DFT results

formula; symmetry; theory; result
AlCrSe3; P21/m; r2SCAN+rVV10; "abs(CQ) for Cr 9.36 MHz; highest zero-field quadrupole resonance frequency of the Cr nuclei 4.76 MHz"
CsSnIBr2 perovskite; P4/mmm; r2SCAN+rVV10; "abs(CQ) for Br 181 MHz; highest zero-field quadrupole resonance frequency of the Br nuclei 90.4 MHz"
RbBiBeS3; P21/m; r2SCAN+rVV10; "abs(CQ) for Bi 123 MHz; highest zero-field quadrupole resonance frequency of the Bi nuclei 20.2 MHz; principal EFG component Vzz at the Be site -0.31 ×10²¹ V/m²; asymmetry parameter η of the Be EFG tensor 0.03; abs(CQ) for Be 0.402 MHz; highest zero-field quadrupole resonance frequency of the Be nuclei 0.201 MHz"
LaBS3O12; C2/c; r2SCAN meta-GGA; "abs(CQ) for B 0.466 MHz; highest zero-field quadrupole resonance frequency of the B nuclei 0.248 MHz"
Ti2TaIn; P4/mmm; r2SCAN meta-GGA; "abs(CQ) for Ta 2198 MHz; highest zero-field quadrupole resonance frequency of the Ta nuclei 471 MHz; principal EFG component Vzz at the In site -8.01 ×10²¹ V/m²; asymmetry parameter η of the In EFG tensor 0.00; abs(CQ) for In 150 MHz; highest zero-field quadrupole resonance frequency of the In nuclei 24.9 MHz"
Ti2CoCu; P4/mmm; r2SCAN meta-GGA; "abs(CQ) for Co 8.14 MHz; highest zero-field quadrupole resonance frequency of the Co nuclei 1.74 MHz; principal EFG component Vzz at the Cu site 0.40 ×10²¹ V/m²; asymmetry parameter η of the Cu EFG tensor 0.00; abs(CQ) for Cu 2.11 MHz; highest zero-field quadrupole resonance frequency of the Cu nuclei 1.05 MHz"
Cs4(SH)2Se; I4/mmm; r2SCAN+rVV10; "abs(CQ) for S 29.8 MHz; highest zero-field quadrupole resonance frequency of the S nuclei 14.9 MHz"
K2La(NO3)5·2H2O; Fdd2; r2SCAN meta-GGA; "abs(CQ) for La 10.7 MHz; highest zero-field quadrupole resonance frequency of the La nuclei 2.22 MHz"
InGaZrBr6; P-31c; r2SCAN+rVV10; "abs(CQ) for Ga 2.90 MHz; highest zero-field quadrupole resonance frequency of the Ga nuclei 1.45 MHz; principal EFG component Vzz at the Zr site 0.126 ×10²¹ V/m²; asymmetry parameter η of the Zr EFG tensor 0.00; abs(CQ) for Zr 0.535 MHz; highest zero-field quadrupole resonance frequency of the Zr nuclei 0.160 MHz"
La2CuSbS6; P21/c; r2SCAN meta-GGA; "abs(CQ) for Cu 9.64 MHz; highest zero-field quadrupole resonance frequency of the Cu nuclei 5.12 MHz; principal EFG component Vzz at the Sb site 6.46 ×10²¹ V/m²; asymmetry parameter η of the Sb EFG tensor 0.20; abs(CQ) for Sb 84.9 MHz; highest zero-field quadrupole resonance frequency of the Sb nuclei 25.3 MHz"
distorted antiperovskite Ca3AsN; -; r2SCAN meta-GGA; "abs(CQ) for N 0.088 MHz; highest zero-field quadrupole resonance frequency of the N nuclei 0.085 MHz"
Ni2Cu3Zn3; P-62m; r2SCAN meta-GGA; "abs(CQ) for Cu 8.51 MHz; highest zero-field quadrupole resonance frequency of the Cu nuclei 4.48 MHz; principal EFG component Vzz at the Zn site -3.29 ×10²¹ V/m²; asymmetry parameter η of the Zn EFG tensor 0.99; abs(CQ) for Zn 9.71 MHz; highest zero-field quadrupole resonance frequency of the Zn nuclei 2.57 MHz"
SrNi2Cu3; Cmcm; r2SCAN meta-GGA; "abs(CQ) for Ni 1.96 MHz; highest zero-field quadrupole resonance frequency of the Ni nuclei 1.03 MHz"
LiSrRhF6; P312; r2SCAN meta-GGA; "abs(CQ) for Sr 37.4 MHz; highest zero-field quadrupole resonance frequency of the Sr nuclei 6.23 MHz; principal EFG component Vzz at the Rh site -0.42 ×10²¹ V/m²; asymmetry parameter η of the Rh EFG tensor 0.00; principal EFG component Vzz at the F site 13.6 ×10²¹ V/m²; asymmetry parameter η of the F EFG tensor 0.19"
Sr2CuF8; P-1; r2SCAN meta-GGA; "abs(CQ) for Cu 139 MHz; highest zero-field quadrupole resonance frequency of the Cu nuclei 69.3 MHz"
Ca6Sb2AsP; P21/c; r2SCAN+rVV10; "abs(CQ) for As 30.5 MHz; highest zero-field quadrupole resonance frequency of the As nuclei 17.5 MHz; principal EFG component Vzz at the P site -1.58 ×10²¹ V/m²; asymmetry parameter η of the P EFG tensor 0.99"
CaTa2O6; C2/m; r2SCAN meta-GGA; "abs(CQ) for Ta 1170 MHz; highest zero-field quadrupole resonance frequency of the Ta nuclei 250 MHz"
Hf2NbRh5; Pbam; r2SCAN meta-GGA; "abs(CQ) for Nb 41.1 MHz; highest zero-field quadrupole resonance frequency of the Nb nuclei 6.64 MHz"
TcC3O3Cl; I-43m; r2SCAN+rVV10; "abs(CQ) for Cl 10.4 MHz; highest zero-field quadrupole resonance frequency of the Cl nuclei 5.21 MHz"
TaPt6Zn; P4/mmm; r2SCAN meta-GGA; "abs(CQ) for Zn 3.14 MHz; highest zero-field quadrupole resonance frequency of the Zn nuclei 0.943 MHz"
Ag3Sc2GeSe6; C2/m; r2SCAN meta-GGA; "abs(CQ) for Ge 4.90 MHz; highest zero-field quadrupole resonance frequency of the Ge nuclei 0.782 MHz"
Mg4NiCu; P6222; r2SCAN meta-GGA; "abs(CQ) for Cu 29.6 MHz; highest zero-field quadrupole resonance frequency of the Cu nuclei 14.9 MHz"
LuNi2B2C; I4/mmm; r2SCAN meta-GGA; "abs(CQ) for Ni 9.07 MHz; highest zero-field quadrupole resonance frequency of the Ni nuclei 4.53 MHz; principal EFG component Vzz at the B site -1.37 ×10²¹ V/m²; asymmetry parameter η of the B EFG tensor 0.00; abs(CQ) for B 1.34 MHz; highest zero-field quadrupole resonance frequency of the B nuclei 0.670 MHz"
Tl3Cr2HfS6; C2/m; r2SCAN meta-GGA; "abs(CQ) for Hf 318 MHz; highest zero-field quadrupole resonance frequency of the Hf nuclei 68.0 MHz"